Within r2SCAN with HSE06 band edges, Sb on the Si site (Sb(Si)) in AlMnSi [I4mm, #107] (in the growth environment that most promotes this defect) (remark: further charges may be stable) is found to have a defect formation energy of the +1 charge state for E_F at the valence band edge of 1.46 eV, a defect formation energy of the 0 charge state for E_F at the valence band edge of 2.94 eV and a defect formation energy of the -1 charge state for E_F at the valence band edge of 5.74 eV.
Within r2SCAN+rVV10 with HSE06 band edges, a S antisite on the Se site (S(Se)) in GeSeS [P2₁/c, #14] (in the growth environment that most promotes this defect) is found to have a defect formation energy of the 0 charge state for E_F at the valence band edge of 0.04 eV.
Within r2SCAN with HSE06 band edges, P on the Si site (P(Si)) in SnBe₂SiAs₄ [I4̄, #82] (in the growth environment that most promotes this defect) (remark: further charges may be stable) is found to have a defect formation energy of the +1 charge state for E_F at the valence band edge of 0.46 eV and a defect formation energy of the 0 charge state for E_F at the valence band edge of 1.42 eV.
Cl on O's site in Ag2O3 [Fdd2] (site 8a at 0 0 0.09, in equilibrium with the phases into which the crystal would decompose) was studied in r2SCAN with HSE06 band edges (remark: further charges may be stable), where its defect formation energy of the 0 charge state for E_F at the valence band edge equals 1.85 eV.
Interstitial O (Oᵢ) in BeSeO₃·H₂O [P2₁2₁2₁, #19] (in the growth environment that most promotes this defect) was studied in r2SCAN with HSE06 band edges (remark: further charges may be stable), where its defect formation energy of the 0 charge state for E_F at the valence band edge equals 1.52 eV and its defect formation energy of the -2 charge state for E_F at the valence band edge equals 9.58 eV.
Within r2SCAN with HSE06 band edges, a H interstitial defect (Hᵢ) in BiLuO₃ [Pnma, #62] (in the growth environment that most promotes this defect) is found to have a defect formation energy of the +1 charge state for E_F at the valence band edge of -1.05 eV and a defect formation energy of the -1 charge state for E_F at the valence band edge of 4.03 eV.
Within r2SCAN with HSE06 band edges, Cr vacancy in Sr2CrN3 [P-1] (in the growth that favours it most) is found to have a defect formation energy of the +2 charge state for E_F at the valence band edge of 2.29 eV, a defect formation energy of the +1 charge state for E_F at the valence band edge of 2.61 eV and a defect formation energy of the 0 charge state for E_F at the valence band edge of 3.87 eV.
A Si vacancy defect (Vac(Si)) in Ca₂GeSiN₄ [I4̄, #82] (chemical potentials set by the host's decomposition products) was studied in r2SCAN with HSE06 band edges, where its defect formation energy of the +4 charge state for E_F at the valence band edge equals 0.58 eV, its defect formation energy of the +3 charge state for E_F at the valence band edge equals 1.32 eV, its defect formation energy of the +2 charge state for E_F at the valence band edge equals 2.28 eV, its defect formation energy of the +1 charge state for E_F at the valence band edge equals 4.23 eV, its defect formation energy of the -1 charge state for E_F at the valence band edge equals 8.54 eV and its defect formation energy of the -2 charge state for E_F at the valence band edge equals 11.46 eV.
Sn on the Bi site (Sn(Bi)) in Bi₂Sr₂O₅ [P2₁/m, #11] (2e site, x = 0.62, y = 0.25, z = 0.04, in the growth limit that most favours the defect) was studied in r2SCAN with HSE06 band edges, where its defect formation energy of the 0 charge state for E_F at the valence band edge equals 1.77 eV and its defect formation energy of the -1 charge state for E_F at the valence band edge equals 3.43 eV.
La on the Hg site (La(Hg)) in HgMg₂S₃ [Fdd2, #43] (in the growth environment that most promotes this defect) was studied in r2SCAN with HSE06 band edges, where its defect formation energy of the +1 charge state for E_F at the valence band edge equals -0.28 eV and its defect formation energy of the -1 charge state for E_F at the valence band edge equals 4.97 eV.
Vanadium on the Ca site in Ca₃AsN [Pnma, #62] (Wyckoff position 4c at (0.01, 0.25, 0.04), growth conditions giving the defect its lowest formation energy) was studied in r2SCAN with HSE06 band edges, where its defect formation energy of the +1 charge state for E_F at the valence band edge equals 0.63 eV, its defect formation energy of the 0 charge state for E_F at the valence band edge equals 1.94 eV and its defect formation energy of the -1 charge state for E_F at the valence band edge equals 3.98 eV.
Within r2SCAN with HSE06 band edges, Sn on the In site (Sn(In)) in InCuSeS [Cc, #9] (in the growth environment that most promotes this defect) (remark: further charges may be stable) is found to have a defect formation energy of the +1 charge state for E_F at the valence band edge of -0.23 eV.
Within r2SCAN with HSE06 band edges, a H interstitial defect (Hᵢ) in TaBi₃O₇ [P1̄, #2] (in the growth environment that most promotes this defect) (remark: further charges may be stable) is found to have a defect formation energy of the +1 charge state for E_F at the valence band edge of -1.36 eV and a defect formation energy of the -1 charge state for E_F at the valence band edge of 4.08 eV.
Within r2SCAN with HSE06 band edges, interstitial Mg in MgSeO4 [Cmcm] (in equilibrium with the phases into which the crystal would decompose) (remark: further charges may be stable) is found to have a defect formation energy of the +2 charge state for E_F at the valence band edge of -3.14 eV, a defect formation energy of the +1 charge state for E_F at the valence band edge of 0.06 eV and a defect formation energy of the 0 charge state for E_F at the valence band edge of 3.46 eV.
O on the P site (O(P)) in MgP₂ [P4₃2₁2, #96] (8b (0.2 0.72 0.44), allowed μ_i giving the lowest defect E_form) was studied in r2SCAN with HSE06 band edges, where its defect formation energy of the +1 charge state for E_F at the valence band edge equals 2.02 eV, its defect formation energy of the 0 charge state for E_F at the valence band edge equals 3.07 eV and its defect formation energy of the -1 charge state for E_F at the valence band edge equals 4.42 eV.
Interstitial H in Sc11Nb3O24 [P1] (in the growth that favours it most) was studied in r2SCAN with HSE06 band edges, where its defect formation energy of the +1 charge state for E_F at the valence band edge equals -1.94 eV and its defect formation energy of the -1 charge state for E_F at the valence band edge equals 5.03 eV.
Within r2SCAN+rVV10 with HSE06 band edges, interstitial Ag (Agᵢ) in Ag₃K₃As₂ [R3̄m, #166] (in the growth environment that most promotes this defect) is found to have a defect formation energy of the +1 charge state for E_F at the valence band edge of 0.72 eV, a defect formation energy of the 0 charge state for E_F at the valence band edge of 2.30 eV and a defect formation energy of the -1 charge state for E_F at the valence band edge of 4.25 eV.
An O vacancy defect (Vac(O)) in SnB₂O₃F₂ [P31m, #157] (in the growth environment that most promotes this defect) was studied in r2SCAN+rVV10 with HSE06 band edges (remark: further charges may be stable), where its defect formation energy of the +2 charge state for E_F at the valence band edge equals -2.39 eV, its defect formation energy of the +1 charge state for E_F at the valence band edge equals 0.53 eV, its defect formation energy of the 0 charge state for E_F at the valence band edge equals 3.04 eV, its defect formation energy of the -1 charge state for E_F at the valence band edge equals 7.88 eV and its defect formation energy of the -2 charge state for E_F at the valence band edge equals 12.18 eV.
S on the N site (S(N)) in Li₆NBr₃ [Ibca, #73] (Wyckoff site 8a, (x, y, z) = (0, 0, 0), atomic chemical potentials minimizing the defect formation energy) was studied in r2SCAN with HSE06 band edges, where its defect formation energy of the +1 charge state for E_F at the valence band edge equals -1.72 eV, its defect formation energy of the 0 charge state for E_F at the valence band edge equals 1.69 eV and its defect formation energy of the -1 charge state for E_F at the valence band edge equals 5.61 eV.
B on the Si site (B(Si)) in Al₂SiTe [I4̄2d, #122] (in the growth environment that most promotes this defect) was studied in r2SCAN+rVV10 with HSE06 band edges, where its defect formation energy of the 0 charge state for E_F at the valence band edge equals 1.56 eV and its defect formation energy of the -1 charge state for E_F at the valence band edge equals 1.61 eV.
Interstitial F (Fᵢ) in DyOF [R3̄m, #166] (in the growth environment that most promotes this defect) was studied in r2SCAN with HSE06 band edges, where its defect formation energy of the -1 charge state for E_F at the valence band edge equals 3.69 eV.
Interstitial Mg (Mgᵢ) in ordered Mg₀.₇₅Zn₀.₂₅O [Pm3̄m, #221] (in the growth environment that most promotes this defect) was studied in r2SCAN with HSE06 band edges (remark: further charges may be stable), where its defect formation energy of the +2 charge state for E_F at the valence band edge equals 1.92 eV.
Within r2SCAN with HSE06 band edges, P on the Si site (P(Si)) in BeNa₂SiO₄ [P2₁/c, #14] (in the growth environment that most promotes this defect) (remark: further charges may be stable) is found to have a defect formation energy of the +1 charge state for E_F at the valence band edge of -3.38 eV and a defect formation energy of the -1 charge state for E_F at the valence band edge of 8.58 eV.
Within r2SCAN with HSE06 band edges, Cl on the O site (Cl(O)) in Zr₃SiO₈ [I4̄2m, #121] (8i site at (0.2, 0.2, 0.42), under the growth conditions most favorable for the defect) (remark: further charges may be stable) is found to have a defect formation energy of the +1 charge state for E_F at the valence band edge of -2.09 eV and a defect formation energy of the 0 charge state for E_F at the valence band edge of 2.78 eV.